Computed values

[r²SCAN+rVV10] BOS (space group P1): bulk-to-shear modulus ratio = 1.99, compressional wave velocity = 5.18 km/s, transverse acoustic velocity = 2.84 km/s, Debye sound velocity vD = 3.17 km/s, Debye temperature (ΘD) = 385 K, minimum phonon thermal conductivity = 1.0 W m⁻¹ K⁻¹
[r²SCAN+SOC] CoPS (space group Pbca) (remark: The undoped crystal's own electrons and holes change the coefficient by 10 μV/K or more up to 10¹⁸ per cm³ at 900 K, and the second set's often at heavier doping and lower temperature too. Those values hang on the gap, and on giving electrons and holes the same relaxation time. r2SCAN usually makes a gap too narrow. HSE06 gives these bands a gap of 1.88 eV): intrinsic Seebeck coefficient at 600 K = 403 μV K⁻¹, intrinsic Seebeck coefficient at 900 K = 189 μV K⁻¹
[r²SCAN] Au3CuY3 (space group Imm2): elastic stiffness C44 = 17.3 GPa, elastic stiffness C55 = 9.0 GPa, elastic stiffness C66 = 29.9 GPa
[r²SCAN+rVV10] Al(111) [Fm-3m] on TiO2(100) [P42/mnm]: shortest nearest-neighbour distance across the interface = 1.80 angstrom, potential step due to the interface dipole = -1.37 eV
[r²SCAN+DMFT at 600 K with J = 1 eV] MnTaN (space group P4/nmm), j: 1.0, double counting: following, bands: r2scan, kelvin: 600: minimum of the magnetic-ion character at the VBM and at the CBM (DMFT, 0 if gapless or if the gap is set by a wide band) = 0.00 %
[r²SCAN+rVV10] Bi4Ca8H2O (space group I4/mmm): m*_DOS (electrons) = 1.2 mₑ, Nc at 300 K = 3.5e+19 per cm³, energy distance from the lowest conduction band to the next = 0.00 eV, hole effective mass = 0.40 mₑ, effective hole mass for density of states calculations = 0.55 mₑ, Nv at 300 K = 1e+19 per cm³
[r²SCAN] MoN2 (space group P-6m2): ω_max = 1084 cm-1, DOS-weighted average phonon frequency ωav = 543 cm-1, Debye temperature ΘD based on the mean phonon frequency ⟨ω⟩ = 1041 K, width of the largest phonon bandgap = 204 cm-1, zero-point vibrational energy = 100.9 meV atom⁻¹, specific heat cv at 298 K = 0.357 kJ/(kg K)
[r²SCAN] Ga2Pt2ThLi (space group P-3m1): width of the hyperbolic frequency range = 0.00 eV, average interband ε₂ between 800 and 2500 nm = 42
[r²SCAN] Ca4YO10B3 (space group Cm): theoretical energy gap = 5.14 eV
[PET-OMat-S (machine-learned potential)] Hg6S4SeTe (space group Cm): formation enthalpy = -0.13 eV per atom
[r²SCAN+SOC] Nb2Mn5AlB2 (space group P4/mbm): orbital moment of Nb for c-axis magnetisation = -0.018 μ_B, m_orb(Nb) for M ∥ a = -0.019 μ_B
[r²SCAN+rVV10] BaS(100) [Fm-3m] on Ca3GeO(121) [Imma], lattice match 3: interfacial work of separation = 0.601 J m⁻², shortest nearest-neighbour distance across the interface = 2.82 angstrom, potential step due to the interface dipole = -0.327 eV
[r²SCAN+rVV10] VHf2Te4 (space group C2/m): rigidity modulus = 41.2 GPa, elastic modulus (E) = 101 GPa, Poisson ratio = 0.22, calculated density = 8.50 g cm⁻³, hydrostatic bulk modulus = 60.6 GPa, universal elastic anisotropy index = 0.51
[MACE-MPA-0 (machine-learned potential)] Sc2Te3 (space group R-3c) (remark: without LO-TO splitting): highest Γ-point phonon frequency = 236 cm-1
[HSE06+SOC] Ta6BaO16 (space group Amm2), holes: Seebeck coefficient at 300 K and a carrier concentration of 1e+18 cm⁻³ = 629 μV K⁻¹, Seebeck coefficient at 300 K and a carrier concentration of 1e+19 cm⁻³ = 431 μV K⁻¹, Seebeck coefficient at 300 K and a carrier concentration of 1e+20 cm⁻³ = 235 μV K⁻¹, Seebeck coefficient at 300 K and a carrier concentration of 1e+21 cm⁻³ = 60 μV K⁻¹
[r²SCAN] Zn2Pd5Ca2Sb (space group P4/mbm): 4d-projected electron count per Pd site in the occupied bands = 9.6, normalized first moment of the occupied Pd 4d projected density of states about EF = -3.27 eV, 3d-projected electron count per Zn site in the occupied bands = 10, normalized first moment of the occupied Zn 3d projected density of states about EF = -7.76 eV, 5s-projected electron count per Sb site in the occupied bands = 1.7, normalized first moment of the occupied Sb 5s projected density of states about EF = -9.79 eV
[r²SCAN+U] CoLi4GeO6 (space group C2): magnetic moment at the Co site = 0.96 μ_B
[r²SCAN+SOC] Y2Si2O7 (space group P21/m), electron carriers: Seebeck coefficient at 300 K and a carrier concentration of 1e+18 cm⁻³ = -402 μV K⁻¹, Seebeck coefficient at 300 K and a carrier concentration of 1e+19 cm⁻³ = -212 μV K⁻¹, Seebeck coefficient at 300 K and a carrier concentration of 1e+20 cm⁻³ = -68 μV K⁻¹, Seebeck coefficient at 300 K and a carrier concentration of 1e+21 cm⁻³ = -23 μV K⁻¹
[r²SCAN] Ta7Cu3O19 (space group P63/m): per cent change in a-axis length for a unit-cell volume change of 1 per cent = 0.35, percent expansion of the c axis for 1% volume expansion = 0.29
[r²SCAN+rVV10] MgAl2O4(100) [Fd-3m] on YN(100) [Fm-3m]: shortest nearest-neighbour distance across the interface = 1.83 angstrom
[r²SCAN with HSE06 band edges] Zn3Cu6As4S12 (space group R3), zinc-on-copper antisite, 9b site (0.04, 0.59, 0), under growth conditions most favorable to the defect (remark: further charges may be stable): formation energy (EF = Eg/2) = 0.93 eV
[r²SCAN] Sr2PdAu3 (space group Pmm2): average volume per atom = 25.1 Å^3/atom
[AM05] VIrRhCo (space group Pmmm), at 4 GPa: theoretical energy gap = 0.00 eV
[rev-vdW-DF2] Bi2BaO4 (space group C2/m) (remark: doubtful): mh* (harmonic average over directions) = 1.515 mₑ
[r²SCAN+U shifted to the HSE06 gap] SrMoP2O8 (space group P-1): static refractive index n(0) = 1.82, high-frequency dielectric constant ε∞ = 3.30, optical constant n at 589 nm = 1.88, long-wavelength birefringence = 0.152, birefringence Δn at 589 nm = 0.186, direct absorption edge (α = 1 μm⁻¹) = 2.51 eV
[HSE06] SrCaC2O6 (space group Pmc21), strontium-site vacancy (remark: further charges may be stable): charge-state transition level (2−/0) referenced to the VBM = 1.35 eV, charge-state transition level (2−/0) under the CBM = 5.44 eV
[r²SCAN] Fe2GaAl (space group Pmmm): shortest Fe–Fe distance = 2.60 angstrom, distance between the nearest iron and gallium atoms = 2.60 angstrom, shortest Al–Al distance = 2.61 angstrom, distance between the nearest iron and aluminum atoms = 2.61 angstrom, distance between the nearest gallium and aluminum atoms = 2.61 angstrom, shortest Ga–Ga distance = 2.61 angstrom
[HSE06+SOC] Si0.0625Ge0.9375/Si0.4375Ge0.5Sn0.0625 on Si0.21875Ge0.78125(001): CBM of Si0.4375Ge0.5Sn0.0625 relative to Si0.0625Ge0.9375 = -0.142 eV, VBM of Si0.0625Ge0.9375 relative to Si0.4375Ge0.5Sn0.0625 = 0.235 eV, theoretical Eg(Si0.0625Ge0.9375) = 0.778 eV, theoretical Eg(Si0.4375Ge0.5Sn0.0625) = 0.871 eV
[vdW-DF2] Sn3YSb4 (space group Pm-3m): DOS near EF (about ±0.4 eV) = 0.753 states/eV per atom, ω_max(Γ) of the simulation cell = 128.5 cm-1
[HSE06] Sr2BaO3 (space group P-3m1): theoretical minimum direct energy gap = 4.15 eV, theoretical band gap in the presence of spin-orbit coupling = 4.10 eV
[r²SCAN+SOC] PtPd6Co (space group C2/m): μ₀M_spin = 0.48 T
[r²SCAN+rVV10] SnFr2PoS2 (space group C2/m): energy above hull (E_hull) = 11 meV atom⁻¹, calculated density = 5.66 g cm⁻³, spin-orbit-corrected formation energy per atom = -0.952 eV per atom